Computed values

Al3AgSb2Te2 (Pmc21), temperature: 300 | Boltzmann equation in PET-MAD, on a structure that the potential relaxed and DFT didn't | isotropic average of the lattice thermal conductivity κ_l at 300 K from MLP-based BTE calculations: 3.91 W/(m·K) | phonon thermal conductivity in the direction of highest conductivity at 300 K from Boltzmann transport calculations with an ML potential: 5.51 W/(m·K) | Boltzmann-transport lattice thermal conductivity κ_l along the poorest-conducting direction at 300 K from a machine-learned force field: 1.91 W/(m·K) | ratio of κ_L along the most conductive direction to that along the least conductive at 300 K (Boltzmann transport, ML interatomic potential): 2.88 | average isotopically pure lattice thermal conductivity at 300 K (BTE, machine-learning potential): 3.96 W/(m·K) | phonon ⟨Γ/ω⟩ at 300 K (MLIP, BTE): 1.08 %